| Compound | Space group | Theory | Volume of the unit cell (24 atoms) [Å³] | Volume per atom [Å³] |
|---|---|---|---|---|
| orthorhombic IrF₅ | Cmc2₁ | DFT (r2SCAN) | 388.3 | 16.18 |